Simulation summary

## SrAl4O7 [C2/c]
Boltzmann equation in r2SCAN results
share of the lattice thermal conductivity that is tunnelling between modes at 600 K by the Boltzmann equation in r2SCAN: 19.00 %
ratio of the best direction's lattice thermal conductivity to the worst's at 600 K by the Boltzmann equation in r2SCAN: 1.55
lattice thermal conductivity in its worst direction at 600 K by the Boltzmann equation in r2SCAN: 3.83 W/(m K)
mean width of the phonons, as a share of their frequency, at 600 K by the Boltzmann equation in r2SCAN: 2.40 %
mean lattice thermal conductivity in r2SCAN at 600 K: 4.6 W/(m K)